First-principles data

[r2SCAN+rVV10] cesium silver niobium sulfide (Cs2AgNbS4) (Fddd, #70): nearest neighbours (Nb–S) = 2.30 Å, nearest neighbours (Ag–S) = 2.52 Å, nearest neighbours (Cs–S) = 3.52 Å
[DFT (r2SCAN)] ordered Hf1.5Zr0.5Pt (P4mm, #99): plasma frequency = 5.01 eV, rms Fermi velocity = 6.35 ×10⁵ m/s, resistivity times mean free path = 12.8 ×10⁻¹⁶ Ω m², lowest plasma frequency = 4.47 eV, highest plasma frequency = 5.26 eV, resistivity times mean free path along best axis = 11.6 ×10⁻¹⁶ Ω m²
[r2SCAN+rVV10 shifted to the HSE06 gap] C5H4BrNO3 (Pna21): refractive index at long wavelengths = 1.88, electronic permittivity = 3.54, refractive index at 589 nm = 1.99, birefringence at long wavelengths = 0.325, birefringence at 589 nm = 0.408, Abbe number = 8.7
[r2SCAN+U] calcium scandium plutonium oxide (Ca2ScPuO6) (P2_1/c, #14): other spins edge below the valence band top = 0.71 eV, other spins edge above the conduction band bottom = 0.38 eV
[r2SCAN+D3(BJ)] C6H6N2O2 (Pna2_1, #33), at 4 GPa (remark: doubtful): hole mass (harmonic mean over directions) = 4.640 m_e
[DFT-LDA] cesium barium bismuth antimonide (Cs2Ba2BiSb) (P-4m2, #115): calculated band gap = 0.6 eV
[DFT (r2SCAN)] intermetallic Sr2Zn15Ga2 (R-3m, #166): states at the Fermi level per eV per atom of its element (Sr 4d) = 0.45, states at the Fermi level per eV per atom of its element (Zn 3d) = 0.005, states at the Fermi level per eV per atom of its element (Ga 4s) = 0.023, states at the Fermi level per eV per atom of its element (Ga 4p) = 0.19
[r2SCAN + SOC] calcium lanthanum silver selenide (Ca2LaAgSe4) (P2/m, #10) (remark: The undoped crystal's own electrons and holes change the coefficient by 10 μV/K or more up to 10¹⁸ per cm³ at 900 K, and the second set's often at heavier doping and lower temperature too. Those values hang on the gap, and on giving electrons and holes the same relaxation time. r2SCAN usually makes a gap too narrow. HSE06 gives these bands a gap of 1.75 eV): undoped conductivity over relaxation time (900 K) = 0.0045 ×10¹⁸ per Ω m s